Calculated properties

Formula & Symmetry & Method & Result \\
\hline
Pd5CoSe & P4/mmm & DFT (r2SCAN) & field gradient Vzz (Co) -1.27 ×10²¹ V/m²; field gradient's asymmetry (Co) 0.00; quadrupole coupling size (Co) 12.9 MHz; highest NQR line (Co) 2.76 MHz; field gradient Vzz (Se) 0.73 ×10²¹ V/m²; field gradient's asymmetry (Se) 0.00 \\
PbSb2Te4 & R-3m & r2SCAN+rVV10 & field gradient Vzz (Pb) -1.52 ×10²¹ V/m²; field gradient's asymmetry (Pb) 0.00 \\
AlInMnSe4 & I-4 & r2SCAN+rVV10 & field gradient Vzz (Se) -16.6 ×10²¹ V/m²; field gradient's asymmetry (Se) 0.84 \\
Bi2Pd8La & Immm & DFT (r2SCAN) & field gradient Vzz (La) -3.77 ×10²¹ V/m²; field gradient's asymmetry (La) 0.89; quadrupole coupling size (La) 18.8 MHz; highest NQR line (La) 3.68 MHz; field gradient Vzz (Bi) 20.9 ×10²¹ V/m²; field gradient's asymmetry (Bi) 0.36 \\
ScCuF5 & C2/c & r2SCAN+U & field gradient Vzz (Cu) -22.1 ×10²¹ V/m²; field gradient's asymmetry (Cu) 0.34; quadrupole coupling size (Cu) 117 MHz; highest NQR line (Cu) 59.9 MHz; field gradient Vzz (Sc) -2.18 ×10²¹ V/m²; field gradient's asymmetry (Sc) 0.13 \\
Cu2PuCl8 & P-1 & r2SCAN+U+rVV10 & field gradient Vzz (Cu) -14.7 ×10²¹ V/m²; field gradient's asymmetry (Cu) 0.17; quadrupole coupling size (Cu) 78.3 MHz; highest NQR line (Cu) 39.3 MHz \\
PtFeO4 & Cmmm & r2SCAN+U & field gradient Vzz (Fe) -2.59 ×10²¹ V/m²; field gradient's asymmetry (Fe) 0.44 \\
Mg3GeI8 & R-3m & r2SCAN+rVV10 & field gradient Vzz (Mg) -0.04 ×10²¹ V/m²; field gradient's asymmetry (Mg) 0.47; quadrupole coupling size (Mg) 0.192 MHz; highest NQR line (Mg) 0.055 MHz; field gradient Vzz (Ge) 0.039 ×10²¹ V/m² \\
La5Co2Ag & I4/mcm & DFT (r2SCAN) & field gradient Vzz (Co) 3.24 ×10²¹ V/m²; field gradient's asymmetry (Co) 0.28; quadrupole coupling size (Co) 33.0 MHz; highest NQR line (Co) 7.01 MHz; field gradient Vzz (Ag) -4.38 ×10²¹ V/m²; field gradient's asymmetry (Ag) 0.93 \\
Mg2YSb2 & P-3m1 & r2SCAN+rVV10 & field gradient Vzz (Sb) -0.87 ×10²¹ V/m²; field gradient's asymmetry (Sb) 0.00; quadrupole coupling size (Sb) 11.4 MHz; highest NQR line (Sb) 3.42 MHz \\
Ti2MgS4 & C2/m & DFT (r2SCAN) & field gradient Vzz (Mg) -0.65 ×10²¹ V/m²; field gradient's asymmetry (Mg) 0.25; quadrupole coupling size (Mg) 3.13 MHz; highest NQR line (Mg) 0.928 MHz; field gradient Vzz (Ti) -2.84 ×10²¹ V/m²; field gradient's asymmetry (Ti) 0.05 \\
ZnPd6Si & I4/mmm & DFT (r2SCAN) & field gradient Vzz (Zn) -1.78 ×10²¹ V/m²; field gradient's asymmetry (Zn) 0.00; quadrupole coupling size (Zn) 5.25 MHz; highest NQR line (Zn) 1.57 MHz; field gradient Vzz (Si) -0.90 ×10²¹ V/m²; field gradient's asymmetry (Si) 0.00 \\
TbFeC2 & Amm2 & DFT (r2SCAN) & field gradient Vzz (Fe) -4.14 ×10²¹ V/m²; field gradient's asymmetry (Fe) 0.44; field gradient Vzz (C) 2.18 ×10²¹ V/m²; field gradient's asymmetry (C) 0.55 \\
K2MgMo2O8·2H2O & P-1 & DFT (r2SCAN) & field gradient Vzz (K) 1.25 ×10²¹ V/m²; field gradient's asymmetry (K) 0.41; quadrupole coupling size (K) 1.83 MHz; highest NQR line (K) 0.940 MHz; field gradient Vzz (Mg) 0.37 ×10²¹ V/m²; field gradient's asymmetry (Mg) 0.69 \\
Fe2Mo3N & P4132 & DFT (r2SCAN) & field gradient Vzz (Mo) 8.15 ×10²¹ V/m²; field gradient's asymmetry (Mo) 0.16; quadrupole coupling size (Mo) 4.33 MHz; highest NQR line (Mo) 1.29 MHz; field gradient Vzz (Fe) 1.84 ×10²¹ V/m²; field gradient's asymmetry (Fe) 0.00 \\
GaIn3O6 & Cmc21 & DFT (r2SCAN) & field gradient Vzz (Ga) -6.50 ×10²¹ V/m²; field gradient's asymmetry (Ga) 0.33; quadrupole coupling size (Ga) 26.9 MHz; highest NQR line (Ga) 13.7 MHz \\
MgPtZn & P-6m2 & DFT (r2SCAN) & field gradient Vzz (Mg) 0.02 ×10²¹ V/m²; field gradient Vzz (Zn) 9.74 ×10²¹ V/m²; field gradient's asymmetry (Zn) 0.00; quadrupole coupling size (Zn) 28.7 MHz; highest NQR line (Zn) 8.62 MHz \\
Au2Ba6O & P21/c & DFT (r2SCAN) & field gradient Vzz (O) 1.17 ×10²¹ V/m²; field gradient's asymmetry (O) 0.64; quadrupole coupling size (O) 0.727 MHz; highest NQR line (O) 0.204 MHz \\
Ni5Mn & P-62m & DFT (r2SCAN) & field gradient Vzz (Mn) 0.57 ×10²¹ V/m²; field gradient's asymmetry (Mn) 0.00; quadrupole coupling size (Mn) 4.55 MHz; highest NQR line (Mn) 1.37 MHz \\
Sn2MnBa3O9 & P-3m1 & r2SCAN+U & field gradient Vzz (Mn) 0.28 ×10²¹ V/m²; field gradient's asymmetry (Mn) 0.02; quadrupole coupling size (Mn) 2.25 MHz; highest NQR line (Mn) 0.676 MHz; field gradient Vzz (Sn) -0.29 ×10²¹ V/m²; field gradient's asymmetry (Sn) 0.01 \\
Ca7Ba2 & P-62m & DFT (r2SCAN) & field gradient Vzz (Ba) 7.04 ×10²¹ V/m²; field gradient's asymmetry (Ba) 0.00; quadrupole coupling size (Ba) 40.2 MHz; highest NQR line (Ba) 20.1 MHz \\
Al4Rh5Ti & P4/mmm & DFT (r2SCAN) & field gradient Vzz (Ti) -0.74 ×10²¹ V/m²; field gradient's asymmetry (Ti) 0.00; quadrupole coupling size (Ti) 4.43 MHz; highest NQR line (Ti) 0.950 MHz \\
ZrNb2Ga & Cmcm & DFT (r2SCAN) & field gradient Vzz (Zr) 5.73 ×10²¹ V/m²; field gradient's asymmetry (Zr) 0.19; quadrupole coupling size (Zr) 24.4 MHz; highest NQR line (Zr) 7.26 MHz; field gradient Vzz (Ga) 5.10 ×10²¹ V/m²; field gradient's asymmetry (Ga) 0.31 \\
TaScCd2O6 & P21/c & DFT (r2SCAN) & field gradient Vzz (Cd) -6.30 ×10²¹ V/m²; field gradient's asymmetry (Cd) 0.11; field gradient Vzz (Sc) 1.31 ×10²¹ V/m²; field gradient's asymmetry (Sc) 0.51; quadrupole coupling size (Sc) 6.99 MHz; highest NQR line (Sc) 1.46 MHz \\